Computed values

Cd4OS3 [Pmn21] was studied in QSGW, where its calculated band gap equals 2.64 eV.

La2RuSn2 [C2/m, No. 12] was studied in HSE06, where its calculated band gap equals 0.00 eV.

Be3MoN4 [Pmn21, No. 31] was studied in HSE06, where its calculated band gap equals 3.60 eV.

Within HSE06, WTaRuNi [Pmmm, No. 47] is found to have a calculated band gap of 0.00 eV.

Within HSE06, La4FeAg2 [C2/m, No. 12] (at p = 6 GPa) (remark: doubtful: it relaxed to a cell whose proportions differ from the given one's by over 8%) is found to have a calculated band gap of 0.00 eV.

HfZrOsCo [F-43m] was studied in r2SCAN+rVV10, where its calculated band gap equals 0.00 eV.

C18H14ClNO2 [P21, No. 4] was studied in HSE06, where its calculated band gap equals 3.86 eV.

Within r2SCAN+rVV10, Sr8AuSb5 [I-4, No. 82] is found to have a calculated band gap of 0.97 eV.

Within M08-SO, AuAlO2 [Pna21, No. 33] (keeping the AgAlO2 lattice) is found to have a calculated band gap of 5.01 eV.

Within r2SCAN+U, Li2CrVO4 [P2/m, No. 10] is found to have a calculated band gap of 1.06 eV.

Within HSE06, Cs2TiSe3 [Cmcm, No. 63] is found to have a calculated band gap of 1.75 eV.

La3Te4 [R-3m] was studied in HSE06, where its calculated band gap equals 0.00 eV.

Fr2RbTaTe4 [I-42m, No. 121] was studied in r2SCAN+rVV10, where its calculated band gap equals 1.69 eV.

Ca3AuAl3 [C2/m, No. 12] was studied in r2SCAN, where its calculated band gap equals 0.00 eV.

Within DD-r2SCANH with spin-orbit coupling, Ga7Te10 [R32, No. 155] is found to have a calculated band gap of 1.65 eV.

Within HSE06, K3Sc2PaS6 [C2/m] is found to have a calculated band gap of 0.00 eV.